- SrGaGeH in P3m1: r2SCAN+SOC valence split off energy 0.18 eV, valence spin splitting 0.00 meV, conduction spin splitting 0.00 meV, conduction spin splitting coefficient α 0.22 eV Å
- ordered AgI0.5Br0.5 in I-42d: r2SCAN+SOC valence split off energy 0.39 eV, valence spin splitting 10 meV, valence spin splitting coefficient α 0.09 eV Å, conduction spin splitting 0.00 meV
- cubic potassium bismuthide in Fm-3m: r2SCAN+SOC valence split off energy 1.45 eV, valence spin splitting 0.00 meV, valence spin splitting coefficient α 0.00 eV Å, conduction spin splitting 0.00 meV, conduction spin splitting coefficient α 0.00 eV Å
- Tl4Pa3NbO12 in Im-3m: r2SCAN+SOC valence split off energy 0.042 eV, valence spin splitting 0.00 meV, valence spin splitting coefficient α 0.00 eV Å, conduction spin splitting 0.00 meV, conduction spin splitting coefficient α 0.00 eV Å
- La2Hf2O5S2 in I4/mmm: r2SCAN+SOC valence split off energy 0.17 eV, valence spin splitting 0.00 meV, valence spin splitting coefficient α 0.00 eV Å, conduction spin splitting 0.00 meV, conduction spin splitting coefficient α 0.00 eV Å
- LiSrIrH6 in F-43m: r2SCAN+SOC valence split off energy 0.56 eV, valence spin splitting 16 meV, conduction spin splitting 5 meV, conduction spin splitting coefficient α 0.14 eV Å
- ZrRhBi in F-43m: r2SCAN+SOC valence split off energy 0.31 eV, valence spin splitting 0.00 meV, conduction spin splitting 41 meV, conduction spin splitting coefficient α 0.37 eV Å